First-principles data

Task: estimate the r²SCAN+U result for Fe2 Mn1 O12 P3 (C2/c, monoclinic).
Answer: volume of the unit cell 858.2 Å³, number of formula units Z 4 and volume per atom 11.92 Å³